DFT results

Al$_{2}$AsP (Pm, #6), on the lattice of Ga2PAs by RPBE+D3 => theoretical VBM–CBM gap 1.4 eV
AlGaNa$_{2}$O$_{8}$Si$_{2}$ (P2$_{1}$, #4) by HSE06 => theoretical VBM–CBM gap 6.0 eV
BiCu$_{3}$S$_{3}$ (R3c, #161) by HSE06 => theoretical VBM–CBM gap 1.7 eV [observed: BiCu3S3 (P212121): band gap 1.2 eV (indirect, approximate, optical absorption)]
AuCaSb (P6$_{3}$/mmc, #194) by r2SCAN => theoretical VBM–CBM gap 0.0 eV
wurtzite-stannite Cu$_{2}$MnS$_{4}$Si by r2SCAN+rVV10 => theoretical VBM–CBM gap 1.6 eV
GaBAs2 (R3m), +0.8% biaxial strain in the (0001) plane by r2SCAN => theoretical VBM–CBM gap 0.5 eV
HfOs$_{2}$Ti (Fm$\bar{3}$m, #225) by r2SCAN => theoretical VBM–CBM gap 0.0 eV
F$_{6}$LiPdRh (P$\bar{3}$1c, #163) by r2SCAN => theoretical VBM–CBM gap 1.6 eV
O$_{3}$Pb$_{2}$Rb$_{2}$ (R$\bar{3}$m, #166) by HSE06 => theoretical VBM–CBM gap 2.3 eV
BiSbSe$_{3}$, free-standing 2D crystal, +1.5% biaxial strain in its plane by LDA => theoretical VBM–CBM gap 0.5 eV
TiAl2 (I4/mmm) by r2SCAN => theoretical VBM–CBM gap 0.0 eV
MgBeZnAs2 (P3m1) by r2SCAN => theoretical VBM–CBM gap 0.9 eV